{"formula": "AgAuPt₃", "sg": "Cm, No. 8", "case": "atomic ordering with R3m symmetry", "xc": "PET-MAD-S 1.6 (machine-learned potential)", "energy relative to the Cm order [meV/atom]": 9.032}
{"formula": "K2SrZn2Se3S", "sg": "P1", "case": "P1 order with 44% unlike pairs", "xc": "HSE06", "energy relative to the Cm order [meV/atom]": -5.838}